Computed values

1. monoclinic Hg$_{6}$S$_{2}$Te$_{3}$Se in Cm, #8: GGA-PBEsol minimum optical phonon frequency ω$_{min}$ at the Γ point (imaginary modes negative) 11.06 cm⁻¹
2. K2PdO2 in Cmc21: GGA-PBEsol minimum optical phonon frequency ω$_{min}$ at the Γ point (imaginary modes negative) 22.65 cm⁻¹
3. Y2CBr2 in R-3m, +2.4% shear strain between [11-20] and [0001]: LDA minimum optical phonon frequency ω$_{min}$ at the Γ point (imaginary modes negative) 80.95 cm⁻¹
4. orthorhombic Ti$_{2}$Cr in Cmcm, #63, uniaxial ε_[010] = +2.4%, ε$_{⊥}$ = 0: PET-MAD-S 1.6 (machine-learned potential) minimum optical phonon frequency ω$_{min}$ at the Γ point (imaginary modes negative) 125.2 cm⁻¹
5. B2NP in P3m1: HSEsol minimum optical phonon frequency ω$_{min}$ at the Γ point (imaginary modes negative) 283.8 cm⁻¹
6. monoclinic NiCu$_{2}$Sn$_{4}$ in C2/m, #12, under uniaxial strain of +1% in the [001] direction: GGA-PBEsol minimum optical phonon frequency ω$_{min}$ at the Γ point (imaginary modes negative) 73.15 cm⁻¹
7. tetragonal ordered GaAs$_{0.8}$Sb$_{0.2}$ in I$\bar{4}$m2, #119, same cell size and shape as In$_{5}$As$_{4}$Sb: PET-MAD-S 1.6 (machine-learned potential) minimum optical phonon frequency ω$_{min}$ at the Γ point (imaginary modes negative) 51.85 cm⁻¹
8. BaLaTe2 in P4/mmm: MACE-MPA-0 (machine-learned potential) minimum optical phonon frequency ω$_{min}$ at the Γ point (imaginary modes negative) 45.76 cm⁻¹
9. trigonal ordered AgIn$_{0.5}$Al$_{0.5}$O$_{2}$ in P$\bar{3}$m1, #164: GGA-PBEsol minimum optical phonon frequency ω$_{min}$ at the Γ point (imaginary modes negative) 33.75 cm⁻¹, average high-frequency dielectric constant 5.859, orientationally averaged refractive index in the long-wavelength limit 2.421
10. trigonal FrKAg$_{2}$Te$_{2}$ in P$\bar{3}$m1, #164: r²SCAN minimum optical phonon frequency ω$_{min}$ at the Γ point (imaginary modes negative) 36.18 cm⁻¹
11. zinc-blende mercury(II) sulfide, under uniaxial strain of -1% in the [001] direction: BLYP minimum optical phonon frequency ω$_{min}$ at the Γ point (imaginary modes negative) 132.8 cm⁻¹
12. A15 V$_{3}$Au, (110) biaxial strain, ε = -0.8%: r²SCAN minimum optical phonon frequency ω$_{min}$ at the Γ point (imaginary modes negative) 82.99 cm⁻¹
13. tetragonal Tl$_{2}$TeCl$_{4}$Br$_{2}$ in I4/mmm, #139: GGA-PBEsol minimum optical phonon frequency ω$_{min}$ at the Γ point (imaginary modes negative) -51.78 cm⁻¹, average high-frequency dielectric constant 4.973, orientationally averaged refractive index in the long-wavelength limit 2.230
14. trigonal ZrMoS$_{3}$Te in P3m1, #156, at 4 GPa: rVV10 minimum optical phonon frequency ω$_{min}$ at the Γ point (imaginary modes negative) 31.70 cm⁻¹
15. orthorhombic VIrO$_{4}$ in Cmmm, #65: CHGNet 0.3.0 (machine-learned potential) minimum optical phonon frequency ω$_{min}$ at the Γ point (imaginary modes negative) 56.38 cm⁻¹
16. tetragonal SbSeO in I4/mmm, #139: LDA minimum optical phonon frequency ω$_{min}$ at the Γ point (imaginary modes negative) 43.44 cm⁻¹